Computed values

Task: estimate the HSE06+D3 result for Mo5Ge3 (P6_3/mcm).
Answer: cell volume 231.8 Å³, number of formula units Z 2 and volume per atom 14.49 Å³